Simulation summary

## VAu₄ (I4/mmm, tetragonal)
MACE-MPA-0 (machine-learned potential) results
C44: 32.14 GPa
Poisson's ratio from the Hill-averaged bulk and shear moduli: 0.394
isotropic aggregate VP: 3.250 km/s
vt (polycrystal): 1.361 km/s
Debye temperature from elastic constants: 177.7 K

## BaSrRuO4 (I4mm)
r2SCAN results
absolute value of the nuclear quadrupole coupling constant of strontium: 12.5 MHz
highest Sr NQR frequency: 2.08 MHz
principal EFG component Vzz at the Ru site: -4.18 ×10²¹ V/m²
electric field gradient asymmetry η at the ruthenium nucleus: 0.00
absolute value of the nuclear quadrupole coupling constant of ruthenium: 46.5 MHz
highest Ru NQR frequency: 13.9 MHz